Computed values

formula; space group; method; result
Ni2Pd5Pt5Si6; Amm2; DFT-PBE; magnetic moment 0.0 μB/atom
LiCo(SO4)2; C2/m; r2SCAN+U; formation energy -1.6 eV/atom